formula, space group, theory, formation energy from the elements [eV atom⁻¹]
Sc2O(TeO3)2, "C2/c, monoclinic", r²SCAN, -2.28